r2SCAN run on AlScB4 [Cmmm] finished: E_above_hull = 5 meV/atom, cohesion energy = 5.93 eV/atom, total density of states (TDOS) at EF = 0.14 per eV per atom, Sommerfeld parameter γ from the bare DOS at EF = 1.98 mJ/(mol K²), density = 3.41 g/cm³
r2SCAN run on Pd5RhMg6 [Cmmm] finished: E_above_hull = 0.0 meV/atom, cohesion energy = 3.72 eV/atom, total density of states (TDOS) at EF = 0.31 per eV per atom, Sommerfeld parameter γ from the bare DOS at EF = 8.8 mJ/(mol K²), density = 7.00 g/cm³
r2SCAN run on In3AuY3Ge2 [P-62m] finished: E_above_hull = 47 meV/atom, cohesion energy = 4.13 eV/atom, total density of states (TDOS) at EF = 0.55 per eV per atom, Sommerfeld parameter γ from the bare DOS at EF = 11.79 mJ/(mol K²), density = 7.70 g/cm³, formation energy E_f calculated with spin–orbit coupling (SOC) = -0.719 eV/atom
r2SCAN run on Ag2Sr3 [P4/mbm] finished: E_above_hull = 9 meV/atom, cohesion energy = 2.45 eV/atom, total density of states (TDOS) at EF = 0.78 per eV per atom, Sommerfeld parameter γ from the bare DOS at EF = 9.20 mJ/(mol K²), density = 4.58 g/cm³
r2SCAN run on IrCa2O4 [Cmmm] finished: E_above_hull = 37 meV/atom, cohesion energy = 5.49 eV/atom, total density of states (TDOS) at EF = 0.12 per eV per atom, Sommerfeld parameter γ from the bare DOS at EF = 2.03 mJ/(mol K²), density = 5.58 g/cm³, formation energy E_f calculated with spin–orbit coupling (SOC) = -2.267 eV/atom
r2SCAN run on PdYSi2 [Cmcm] finished: E_above_hull = 41 meV/atom, cohesion energy = 5.24 eV/atom, total density of states (TDOS) at EF = 0.31 per eV per atom, Sommerfeld parameter γ from the bare DOS at EF = 2.96 mJ/(mol K²), density = 5.83 g/cm³
r2SCAN run on MgPd4Au4 [I4/mmm] finished: E_above_hull = 10 meV/atom, cohesion energy = 3.84 eV/atom, total density of states (TDOS) at EF = 0.32 per eV per atom, Sommerfeld parameter γ from the bare DOS at EF = 6.84 mJ/(mol K²), density = 14.17 g/cm³, formation energy E_f calculated with spin–orbit coupling (SOC) = -0.309 eV/atom
r2SCAN run on Cu4Y3Si2 [P-62m] finished: E_above_hull = 81 meV/atom, cohesion energy = 4.63 eV/atom, total density of states (TDOS) at EF = 0.48 per eV per atom, Sommerfeld parameter γ from the bare DOS at EF = 10.17 mJ/(mol K²), density = 5.95 g/cm³